- TaAg8 (space group I4/mmm): EAM (force field) unit cell volume 318.5 Å³, number of atoms in the cell 18